Task: estimate the r²SCAN+rVV10 with HSE06 band edges result for P63mc BeO(10-10) on Pnma YAlO3(110).
Answer: valence band offset ΔE_v (positive if lower in the substrate) 0.77 eV and conduction band offset ΔE_c (positive if lower in the substrate) 3.01 eV

Task: estimate the r²SCAN+rVV10 with HSE06 band edges result for P63/mmc WS2(0001) on F-43m InAs(111)A.
Answer: valence band offset ΔE_v (positive if lower in the substrate) -0.98 eV and conduction band offset ΔE_c (positive if lower in the substrate) 0.23 eV

Task: estimate the r²SCAN+rVV10 with HSE06 band edges result for R-3m MgB9N(10-11) on I4/mmm BaO2(110).
Answer: valence band offset ΔE_v (positive if lower in the substrate) 1.81 eV and conduction band offset ΔE_c (positive if lower in the substrate) 0.31 eV

Task: estimate the r²SCAN+rVV10 with HSE06 band edges result for an InAs(110)/ZnTe(110) junction.
Answer: valence band offset ΔE_v (positive if lower in the substrate) 0.15 eV

Task: estimate the r²SCAN+rVV10 with HSE06 band edges result for R-3m YOF(0001) on C2/m Y2Si2O7(110).
Answer: valence band offset ΔE_v (positive if lower in the substrate) 0.63 eV and conduction band offset ΔE_c (positive if lower in the substrate) 0.67 eV

Task: estimate the r²SCAN+rVV10 with HSE06 band edges result for a GaP(110)/RbNdO2(10-14) junction (remark: 4f levels left out).
Answer: valence band offset ΔE_v (positive if lower in the substrate) 1.05 eV and conduction band offset ΔE_c (positive if lower in the substrate) -1.53 eV

Q: What does r²SCAN+rVV10 with HSE06 band edges give for an AuBr(001)/GaAs(110) junction?
A: The valence band offset ΔE_v (positive if lower in the substrate) is -0.642 eV and the conduction band offset ΔE_c (positive if lower in the substrate) is 0.556 eV.

Q: What does r²SCAN+rVV10 with HSE06 band edges give for a SrS(100)/SrCuAs(10-10) junction?
A: The valence band offset ΔE_v (positive if lower in the substrate) is -2.55 eV and the conduction band offset ΔE_c (positive if lower in the substrate) is 0.344 eV.

Task: estimate the r²SCAN+rVV10 with HSE06 band edges result for a Cu3TaS4(110)/NaScO2(0001) junction.
Answer: valence band offset ΔE_v (positive if lower in the substrate) 1.14 eV and conduction band offset ΔE_c (positive if lower in the substrate) -1.80 eV

Task: estimate the r²SCAN+rVV10 with HSE06 band edges result for an Ar(100)/AgCuS(010) junction.
Answer: valence band offset ΔE_v (positive if lower in the substrate) -5.34 eV and conduction band offset ΔE_c (positive if lower in the substrate) 3.94 eV

Q: What does r²SCAN+rVV10 with HSE06 band edges give for a hexagonal ZnS(0001)B [4H polytype]/cubic C(111) junction, coincidence cell 2?
A: The valence band offset ΔE_v (positive if lower in the substrate) is -0.167 eV and the conduction band offset ΔE_c (positive if lower in the substrate) is -2.03 eV.

Q: What does r²SCAN+rVV10 with HSE06 band edges give for an AlAs(110)/K3P(10-10) junction?
A: The valence band offset ΔE_v (positive if lower in the substrate) is -0.811 eV and the conduction band offset ΔE_c (positive if lower in the substrate) is 0.296 eV.

Q: What does r²SCAN+rVV10 with HSE06 band edges give for a HfO2(010) [Pbca]/YScO3(110) junction?
A: The valence band offset ΔE_v (positive if lower in the substrate) is -0.72 eV and the conduction band offset ΔE_c (positive if lower in the substrate) is -1.02 eV.

Q: What does r²SCAN+rVV10 with HSE06 band edges give for a Li3NbO4(110)/Au2O3(110) junction?
A: The valence band offset ΔE_v (positive if lower in the substrate) is -0.32 eV and the conduction band offset ΔE_c (positive if lower in the substrate) is 2.66 eV.

Task: estimate the r²SCAN+rVV10 with HSE06 band edges result for a MgBe2N2(10-11)/InP(100) junction.
Answer: valence band offset ΔE_v (positive if lower in the substrate) -0.839 eV and conduction band offset ΔE_c (positive if lower in the substrate) 3.21 eV

Q: What does r²SCAN+rVV10 with HSE06 band edges give for a Sr2Ta2O7(010)/CuBr(110) junction?
A: The valence band offset ΔE_v (positive if lower in the substrate) is -2.50 eV and the conduction band offset ΔE_c (positive if lower in the substrate) is -0.33 eV.